Simulation summary

InSnSiSb (Pm) was studied in r²SCAN+rVV10, where its cell volume equals 2462 Å³ and its number of formula units Z equals 20.

In4PAs3 (P-4m2, tetragonal) was studied in DFT (r2SCAN), where its cell volume equals 222.2 Å³, its number of atoms in the cell equals 8 and its volume per atom equals 27.78 Å³.